Simulation summary

- Mo3W2Ru (P4/mmm): optB88-vdW unit cell volume 94.06 Å³, number of atoms in the cell 6
- Mn7GeN2 (Fm-3m, #225): r2SCAN+rVV10 unit cell volume 498.0 Å³, number of formula units Z 4, volume per atom 12.45 Å³
- nickel metavanadate (C2/c, #15): PET-OMat-S (machine-learned potential) unit cell volume (36 atoms) 498.5 Å³
- LiAl2AsS2 (I-4m2, #119): r2SCAN unit cell volume 248.6 Å³, number of atoms in the cell 12
- NaLaRuTaO6 (F-43m, #216): CHGNet 0.3.0 (machine-learned potential) unit cell volume 507.9 Å³, number of formula units Z 4
- CsBiSeTe (R3m, #160): PBEsol unit cell volume (hexagonal axes) 435.7 Å³, number of atoms in the cell 12
- Li2UBr6 (P-31c, #163): r2SCAN+rVV10 unit cell volume (Z = 2) 511.0 Å³, volume per atom 28.39 Å³
- Bi3Ni4S3 (P2_1/m, #11): r2SCAN+rVV10 unit cell volume 368.6 Å³, number of atoms in the cell 20